Within r2SCAN meta-GGA, CaAu6Sn2 (space group No. 123) is found to have a calcium electric field gradient (Vzz) of -0.50 ×10²¹ V/m², a (Vxx − Vyy)/Vzz at the Ca site of 0.00, a magnitude of CQ(Ca) of 0.494 MHz, a max. NQR freq. (Ca) of 0.106 MHz, a tin electric field gradient (Vzz) of 5.86 ×10²¹ V/m² and a (Vxx − Vyy)/Vzz at the Sn site of 0.00.